1. Au2InSn (Pmmn): DFT (r2SCAN) colour CIELAB (L*) 91, colour CIELAB (a*) -1, colour CIELAB (b*) 2, colour CIELAB (C*) 2
2. Mg3Ag4Zn2In2 (P-3m1): DFT (r2SCAN) interband ε2 (3 eV) 9.4, interband ε2 (5 eV) 1.8